Simulation summary

Calculations on PbErCuS3 (space group Cmcm) with r2SCAN shifted to the HSE06 gap yield a long-wavelength index of refraction of 2.84, an optical dielectric constant of 8.05, an index of refraction at 589 nm of 3.10, a Δn (long-wavelength limit) of 0.122, a birefringence at 589 nm of 0.150 and an optical absorption edge at 1 μm⁻¹ (direct transitions only) of 2.67 eV.